Simulation summary

[r2SCAN+rVV10] CuAlI2Cl2 (C2): a-axis hole effective mass = 1.0 m₀, m_h* (⊥ ab plane) = 24 m₀
[r2SCAN+rVV10] Ca5In2As6 (Pbam): hole mass parallel to the c-axis = 0.20 m₀, effective mass of holes in the b direction = 1.1 m₀, a-axis hole effective mass = 11 m₀
[r2SCAN+rVV10] K2Pb3(CO3)3F2 (P63/mmc): in-plane (ab) hole effective mass = 1.1 m₀, hole mass parallel to the c-axis = 5.0 m₀
[DFT (r2SCAN)] PbUZrO6 (P-31c): in-plane (ab) hole effective mass = 2.4 m₀, hole mass parallel to the c-axis = 0.65 m₀